- Y4Cu2In5 in P2/m: r2SCAN meta-GGA second-order elastic constant C11 109 GPa, second-order elastic constant C12 49.0 GPa, second-order elastic constant C13 48.7 GPa, second-order elastic constant C22 77.0 GPa, second-order elastic constant C23 54.9 GPa, second-order elastic constant C33 112 GPa
- K4PbF6 in R-3c: r2SCAN meta-GGA second-order elastic constant C11 30.6 GPa, second-order elastic constant C12 23.1 GPa, second-order elastic constant C13 17.9 GPa, second-order elastic constant C33 59.4 GPa, second-order elastic constant C44 13.8 GPa, second-order elastic constant C14 3.8 GPa
- Hf2AlSn in P21/m: r2SCAN meta-GGA second-order elastic constant C11 202 GPa, second-order elastic constant C12 70.5 GPa, second-order elastic constant C13 98.2 GPa, second-order elastic constant C22 195 GPa, second-order elastic constant C23 88.1 GPa, second-order elastic constant C33 143 GPa
- Ba2IrGa3 in P63/mmc: r2SCAN meta-GGA second-order elastic constant C11 57.5 GPa, second-order elastic constant C12 25.9 GPa, second-order elastic constant C13 40.4 GPa, second-order elastic constant C33 152 GPa, second-order elastic constant C44 38.9 GPa
- Ag2BaTe2 in P-3m1, No. 164: r2SCAN+rVV10 (remark: elastically unstable) second-order elastic constant C11 68.6 GPa, second-order elastic constant C12 34.8 GPa, second-order elastic constant C13 30.3 GPa, second-order elastic constant C33 67.3 GPa, second-order elastic constant C44 -16.2 GPa, second-order elastic constant C14 -5.2 GPa
- Al2MgO6Te in C2/c, No. 15: r2SCAN meta-GGA second-order elastic constant C44 82.8 GPa, second-order elastic constant C55 62.6 GPa, second-order elastic constant C66 61.5 GPa, second-order elastic constant C15 -1.7 GPa, second-order elastic constant C25 19.7 GPa, second-order elastic constant C35 20.0 GPa
- Nb5PbSe8 in C2/m, No. 12: r2SCAN meta-GGA second-order elastic constant C11 113 GPa, second-order elastic constant C12 36.6 GPa, second-order elastic constant C13 43.3 GPa, second-order elastic constant C22 157 GPa, second-order elastic constant C23 52.2 GPa, second-order elastic constant C33 127 GPa
- BCLa in P2_12_12_1, No. 19: r2SCAN meta-GGA second-order elastic constant C44 53.5 GPa, second-order elastic constant C55 23.5 GPa, second-order elastic constant C66 53.4 GPa